Q: What does r²SCAN+rVV10 give for an AgBr(110)/SrAu2O4(110) stack?
A: The work of separation is 1.37 J/m², the shortest distance across is 2.06 Å and the interface dipole is 0.715 eV.

Q: What does r2SCAN give for Ca2Fe2P2N [#12]?
A: The energy above hull is 0.0 meV/atom, the cohesive energy is 4.54 eV/atom and the density is 3.86 g/cm³.

Q: What does r²SCAN with HSE06 band edges give for O on N's site in YAl3N4 [Cm] (site 2a at 0.57 0 0.27, in the growth that favours it most) (remark: further charges may be stable)?
A: The formation energy with Fermi level at valence band top (charge +1) is -2.64 eV and the formation energy with Fermi level at valence band top (charge -1) is 4.53 eV.

Q: What does r2SCAN give for Au8Sb [I4/mmm]?
A: The nearest neighbours (Au–Au) is 2.89 Å and the nearest neighbours (Au–Sb) is 2.99 Å.

Q: What does r2SCAN give for C16H24O6 [#2]?
A: The r2SCAN gap without the coupling is 3.45 eV.

Task: estimate the r2SCAN result for La2PdSn6 [#38].
Answer: bulk modulus 64 GPa

Task: estimate the r²SCAN+rVV10 result for K6PdI4 [#167].
Answer: bulk modulus 11 GPa

Q: What does r2SCAN give for magnesium telluride (MgTe) [#194] (at 4 GPa)?
A: The lattice constant a is 4.744 Å, the lattice constant c is 5.986 Å, the density is 4.325 g/cm³, the mean distance to the nearest neighbour is 2.739 Å and the mean distance from the Mg site to its 3 nearest neighbours is 2.739 Å.
When MgTe (wurtzite, P63mc) at ambient pressure is measured, the density is 3.85 g/cm³.

Task: estimate the HSE06 result for ThWO4(TeO3) [#14].
Answer: computed band gap 4.57 eV

Task: estimate the PBEsol result for Ir substituting for Rh in ScRh2CoC [P4/mmm] (1 in 12).
Answer: density of states within about 0.4 eV of the Fermi level 0.413 states/eV per atom

Task: estimate the PBEsol result for TiMoGe [I4/mmm].
Answer: resistivity times mean free path, ρλ (along c) 11.50 10⁻¹⁶ Ω m²

Q: What does r2SCAN give for antifluorite Mg2Sn [Fm-3m]?
A: The vibrational free energy (50 K) is 30 meV/atom, the vibrational free energy (100 K) is 27 meV/atom, the vibrational free energy (200 K) is 8 meV/atom, the vibrational free energy (298 K) is -22 meV/atom, the vibrational free energy (600 K) is -156 meV/atom and the vibrational free energy (1000 K) is -393 meV/atom.

Task: estimate the optPBE-vdW result for SrMg5Pd2 [#71].
Answer: formation energy -0.46 eV per atom

Task: estimate the r²SCAN+U+rVV10 result for a (100)-oriented surface of CuCdVO4 [#63].
Answer: surface energy 0.90 J/m²

Q: What does r²SCAN+rVV10 give for CoBe3 [#139]?
A: The volume is 8.3 Å³ per atom.

Q: What does r2SCAN give for La6O8Se [#148]?
A: The computed band gap is 3.66 eV.